When trigonal CuAl₂ [P3̄m1] is calculated with EAM (force field), the volume of the conventional unit cell (3 atoms) is 41.34 Å³. When Fe3Pt3Sb2As [P-6] is calculated with DFT-HSE06, the conventional cell volume (9 atoms) is 158.8 Å³.